DFT results

SOGGA run on FeLa2O4 (Fmmm, orthorhombic) (remark: doubtful: it includes the strain energy of another functional's geometry) finished: ΔHf = -2.70 eV atom⁻¹
r²SCAN+rVV10 run on AsHgRb (P63/mmc, hexagonal) finished: ΔHf = -0.45 eV atom⁻¹
r²SCAN+rVV10 run on SbScTe3 (Pnma, orthorhombic) finished: ΔHf = -0.76 eV atom⁻¹
vdW-DF-C09 run on InMg4Pd3 (P4/mmm, tetragonal) finished: ΔHf = -0.56 eV atom⁻¹
r2SCAN meta-GGA run on NTiZnZr (Cmcm, orthorhombic) finished: ΔHf = -1.21 eV atom⁻¹
r²SCAN+U run on CsCuO3 (P21/c, monoclinic) finished: ΔHf = -0.83 eV atom⁻¹
optB88-vdW run on Mo3W5 (R32, rhombohedral) (remark: doubtful: it includes the strain energy of another functional's geometry) finished: ΔHf = 0.09 eV atom⁻¹
r²SCAN+rVV10 run on Ag2GeHgTe4 (I-42m, tetragonal) finished: ΔHf = -0.08 eV atom⁻¹
r2SCAN meta-GGA run on Al3C5Zr3 (P63/mmc, hexagonal) finished: ΔHf = -0.69 eV atom⁻¹
DFT-LDA run on Hg3SSe2 (P3m1) (remark: doubtful: it includes the strain energy of another functional's geometry) finished: ΔHf = -0.25 eV atom⁻¹
HSE06 hybrid DFT run on AgBa4C2LiO10 (I-42m, tetragonal) finished: ΔHf = -2.10 eV atom⁻¹
HSE06 hybrid DFT run on FSeY (Pnma, orthorhombic) finished: ΔHf = -3.13 eV atom⁻¹